According to r2SCAN+rVV10, Sc2Ge2O7 in P43212 has a calculated density of 4.57 g/cc, an E$_{compound}$ − E$_{competing}$ phases of 43 meV/atom and an atomisation energy per atom of 6.12 eV atom⁻¹. According to r²SCAN, Ce$_2$MgCu$_2$ in #127 has a calculated density of 6.13 g/cc. At the r²SCAN level, Ti$_4$Mn$_4$Al in #51 shows a calculated density of 5.70 g/cc, an atomisation energy per atom of 4.11 eV atom⁻¹ and a DOS at E$_F$ of 0.71 per eV per atom. According to r2SCAN+rVV10, amorphous Al$_2$O$_3$-MgO-ZrO$_2$ (42.9 mol% Al$_2$O$_3$ and 8.6 mol% ZrO$_2$, balance MgO) (remark: a learned potential made the glass) has a mass density (ρ) of 3.25 g/cc. At the HSE level, RaCaScBiO$_6$ in #216 shows a calculated density of 7.124 g/cc, a mean NN distance of 2.246 angstrom, a unit-cell parameter a of 8.312 angstrom and an average Bi-site bond length (6 nearest neighbors) of 2.070 angstrom. According to r2SCAN+D3(BJ), ScSbTe$_3$ in #36 has a calculated density of 5.643 g/cc, a mean NN distance of 2.917 angstrom, a unit-cell parameter a of 4.168 angstrom, a cell length b of 21.17 angstrom, a lattice parameter c of 7.329 angstrom and an average Sb-site bond length (4 nearest neighbors) of 2.979 angstrom. According to r²SCAN, Ti$_2$WAl$_5$ in #47 has a calculated density of 5.550 g/cc, a mean NN distance of 2.725 angstrom, a unit-cell parameter a of 3.803 angstrom, a cell length b of 4.058 angstrom, a lattice parameter c of 8.035 angstrom and an average W-site bond length (12 nearest neighbors) of 2.796 angstrom. At the r2SCAN+rVV10 level, Nb2MoTe4 in P21/m shows a calculated density of 7.26 g/cc, an atomisation energy per atom of 4.54 eV atom⁻¹ and a DOS at E$_F$ of 0.409 per eV per atom. At the r²SCAN level, USiSe in #139 shows a calculated density of 8.79 g/cc, an E$_{compound}$ − E$_{competing}$ phases of 83 meV/atom, an atomisation energy per atom of 5.22 eV atom⁻¹ and a DOS at E$_F$ of 0.71 per eV per atom. Measurements on USiSe (tetragonal, P4/nmm) find a density of 8.98 g/cm³ (X-ray density). According to r2SCAN+rVV10, GaAlH$_4$S$_2$BrCl$_5$ in #1 has a calculated density of 2.37 g/cc, an E$_{compound}$ − E$_{competing}$ phases of -30 meV/atom and an atomisation energy per atom of 3.15 eV atom⁻¹. At the r²SCAN level, Sc$_2$ZnSi$_2$ in #12 shows a calculated density of 4.10 g/cc, an E$_{compound}$ − E$_{competing}$ phases of 40 meV/atom, an atomisation energy per atom of 4.44 eV atom⁻¹ and a DOS at E$_F$ of 0.50 per eV per atom. At the r2SCAN+rVV10 level, NbNi3P3 in Cmcm shows a calculated density of 6.91 g/cc, an E$_{compound}$ − E$_{competing}$ phases of 163 meV/atom, an atomisation energy per atom of 5.14 eV atom⁻¹ and a DOS at E$_F$ of 0.41 per eV per atom.